Calculated properties

PdSb2 (space group Pnnm, No. 58); HSE; unit cell volume: 141.1 Å³; number of atoms in the cell: 6
Rb3Nb(O2)4 (space group I-42m); r²SCAN; unit cell volume: 401.3 Å³; number of atoms in the cell: 24
Ba2ZnO2Br2 (space group C2/m); OFR2; unit cell volume (14 atoms): 336.7 Å³; volume per atom: 24.05 Å³
BaCdTe2 (space group Pnma, No. 62); r²SCAN; unit cell volume (Z = 4): 605.4 Å³
Ba3Sr2 (space group R-3m); r²SCAN; unit cell volume (hexagonal axes): 965.4 Å³; number of formula units Z: 3; volume per atom: 64.36 Å³
Hf2N2O (space group Cc, No. 9); MACE-MPA-0 (machine-learned potential); unit cell volume (20 atoms): 251.8 Å³
TiAl4 (space group C2/m, No. 12); PET-OMAD-S (machine-learned potential); unit cell volume: 161.9 Å³; number of atoms in the cell: 10
Ge2BiNbO6 (space group R3, No. 146); rVV10; unit cell volume (hexagonal axes, Z = 3): 483.9 Å³
CsO2Cl (space group Cmcm, No. 63); PET-OMat-S (machine-learned potential); unit cell volume: 398.9 Å³; number of formula units Z: 4
I4Br3F (space group Imm2, No. 44); rVV10; unit cell volume: 555.1 Å³; number of formula units Z: 2
HgZn2SeTe2 (space group Imm2, No. 44); HSE; unit cell volume (12 atoms): 348.3 Å³; volume per atom: 29.02 Å³
Rb7Mg3Os2Ta2O12F9 (space group P4/nmm, No. 129); r²SCAN; unit cell volume (70 atoms): 911.4 Å³; volume per atom: 13.02 Å³
demicheleite-(Cl) (BiSCl); optB86b-vdW; unit cell volume: 308.0 Å³; number of formula units Z: 4; volume per atom: 25.67 Å³
Nb3TiSi2Sn2 (space group P3m1, No. 156); r²SCAN; unit cell volume (Z = 1): 152.4 Å³
Ti2NbN3 (space group P-3m1); PET-OMat-S (machine-learned potential); unit cell volume: 60.46 Å³; number of atoms in the cell: 6; volume per atom: 10.08 Å³
TiAl2 (space group I41/amd); GGA-PBE; unit cell volume: 383.8 Å³; number of formula units Z: 8
SrLiIn4Pd2 (space group Immm, No. 71); HSE; unit cell volume: 358.4 Å³; number of atoms in the cell: 16; volume per atom: 22.40 Å³
CoPt3Se6 (space group R-3); r2SCAN+rVV10; unit cell volume (hexagonal axes, Z = 3): 594.4 Å³
MgAu2Al (space group Fm-3m, No. 225); r²SCAN; unit cell volume: 266.6 Å³; number of formula units Z: 4
Sn2SiTe6 (space group Cm); r2SCAN+rVV10; unit cell volume: 2353 Å³; number of formula units Z: 8
K2SrV4O12 (space group P4/nbm); r²SCAN; unit cell volume (38 atoms): 634.6 Å³
Zn4Bi2S (space group P4/mmm, No. 123); MACE-MPA-0 (machine-learned potential); unit cell volume (Z = 1): 178.3 Å³; volume per atom: 25.47 Å³
CaY5Ru4 (space group P4/mmm); MACE-MPA-0 (machine-learned potential); unit cell volume (10 atoms): 234.2 Å³
Ag7P (space group Fm-3m, No. 225); PET-MAD-S 1.6 (machine-learned potential); unit cell volume (32 atoms): 547.9 Å³; volume per atom: 17.12 Å³